{"compound": "zinc-blende SiGe", "space_group": "F-43m", "method": "r2SCAN", "cell volume V [Å³]": 171.6, "number of formula units Z": 4}